First-principles data

With MACE-MPA-0 (machine-learned potential), we obtain for SSc₂Te (#194) (-3.6% biaxial strain in the (0001) plane) an energy relative to the unstrained cell of 26.22 meV/atom and a mean in-plane stress, positive in tension of -5.883 GPa.